Simulation summary

With PBEsol, we obtain for Al₂Co₃Fe (space group P4/mmm) a volume of the unit cell of 67.30 Å³ and a number of atoms in the cell of 6. Calculations on BiLa₄As₂Te (space group P2/m) with PBEsol yield a cell volume (Z = 1) of 248.5 Å³ and a volume per atom of 31.06 Å³.